formula & space group & theory & conventional cell volume [Å³] & number of atoms in the cell \\
\hline
BaAl$_4$O$_7$ & #31 & DFT (r2SCAN) & 323.8 & 24 \\